AsPTe3 (C2/m), sheet, 1 layer / DFT (r2SCAN) / calculated band-gap energy: 0.54 eV